| formula | space group | system | theory | net spin moment [Bohr magnetons per atom] |
|---|---|---|---|---|
| RuOF | P3m1, No. 156 | - | DFT (LDA) | 0.16 |
| CsBaTi5NbSb8 | Fmm2 | - | r2SCAN+rVV10 | 0.00 |
| K₃PaV₂Se₆ | C2/m, No. 12 | - | r2SCAN+rVV10 | 0.00 |
| Cs₃CeNp₃S₈ | R3̄m, No. 166 | - | r2SCAN+rVV10 | 0.80 |
| Rb2ReO2F4 | Cmc21 | - | DFT-r2SCAN | 0.00 |
| InGaCrAlO₆ | R3, No. 146 | up-up-down magnetic order | DFT-HSE06 | 0.10 |
| Nb₃N | P6₃22, No. 182 | - | DFT-r2SCAN | 0.00 |
| Ba₅CAs₂ | I4/m, No. 87 | - | DFT-r2SCAN | 0.04 |
| TlNiCrCl6 | P312 | - | r2SCAN+U+rVV10 | 0.00 |
| Cu₃TiS₄ | P4̄3m, No. 215 | - | DFT-r2SCAN | 0.10 |
| Cu2As2O7 | C2/m | -0.8% uniaxial strain along [001] | DFT-PBEsol | 0.16 |
| Rb₃NaCo₂Cl₈ | P3̄m1, No. 164 | - | r2SCAN+U+rVV10 | 0.00 |